{"compound": "MgHf₂Zn₃", "space_group": "P4/mmm, #123", "method": "r2SCAN", "energy above hull [meV/atom]": 57, "cohesive energy [eV/atom]": 3.31, "states at Fermi level [per eV per atom]": 0.65, "unenhanced Sommerfeld coefficient [mJ/(mol K²)]": 9.24, "density [g/cm³]": 9.14, "formation energy with spin-orbit coupling [eV/atom]": -0.168}
{"compound": "SrCaAgBi", "space_group": "F4̄3m, #216", "method": "r2SCAN+rVV10", "isochoric heat capacity (50 K) [J/(mol K)]": 60.4, "isochoric heat capacity (100 K) [J/(mol K)]": 85.6, "isochoric heat capacity (200 K) [J/(mol K)]": 95.6, "isochoric heat capacity (298 K) [J/(mol K)]": 98.0, "isochoric heat capacity (600 K) [J/(mol K)]": 99.2, "isochoric heat capacity (1000 K) [J/(mol K)]": 99.6}
{"compound": "La₂Al₇", "space_group": "P3̄m1, #164", "method": "r2SCAN, harmonic, at constant volume", "harmonic heat capacity at 298 K by r2SCAN [J/(mol K)]": 206.1}
{"compound": "Pd₂Co₃In₃", "space_group": "P6̄2m, #189", "method": "PBEsol+DMFT", "electronic heat capacity coefficient γ [mJ/(mol K²)]": 245.12}
{"compound": "Na₂BaMg(PO₄)₂", "space_group": "P3̄, #147", "method": "r2SCAN", "vibrational entropy (50 K) [J/(mol K)]": 20, "vibrational entropy (100 K) [J/(mol K)]": 76, "vibrational entropy (200 K) [J/(mol K)]": 186, "vibrational entropy (298 K) [J/(mol K)]": 276, "vibrational entropy (600 K) [J/(mol K)]": 472, "vibrational entropy (1000 K) [J/(mol K)]": 637}
{"compound": "CuS", "space_group": "P6₃mc, #186", "observed": "CuS (P63/mmc): cohesive energy = 670.2 kJ/mol (298.15 K, atomisation enthalpy at 298 K); CuS (covellite, P63/mmc): density = 4.7 g/cm³ (specific gravity)", "method": "r2SCAN", "energy above hull [meV/atom]": 32, "cohesive energy [eV/atom]": 3.68, "states at Fermi level [per eV per atom]": 0.77, "unenhanced Sommerfeld coefficient [mJ/(mol K²)]": 3.60, "density [g/cm³]": 4.61}
{"compound": "KLaO₂", "space_group": "R3̄m, #166", "method": "r2SCAN", "vibrational entropy (50 K) [J/(mol K)]": 10.4, "vibrational entropy (100 K) [J/(mol K)]": 35.6, "vibrational entropy (200 K) [J/(mol K)]": 82.0, "vibrational entropy (298 K) [J/(mol K)]": 116.0, "vibrational entropy (600 K) [J/(mol K)]": 182.0, "vibrational entropy (1000 K) [J/(mol K)]": 232.0}
{"compound": "VW3Cr2", "space_group": "P4/mmm", "method": "r2SCAN", "energy above hull [meV/atom]": 119, "cohesive energy [eV/atom]": 5.87, "states at Fermi level [per eV per atom]": 0.53, "unenhanced Sommerfeld coefficient [mJ/(mol K²)]": 7.50, "density [g/cm³]": 14.05, "formation energy with spin-orbit coupling [eV/atom]": 0.066}